First-principles data

With r2SCAN, we obtain for Sr3Ga3NbSi2O14 in P321 a field gradient Vzz (Si) of -2.65 ×10²¹ V/m² and a field gradient's asymmetry (Si) of 0.00.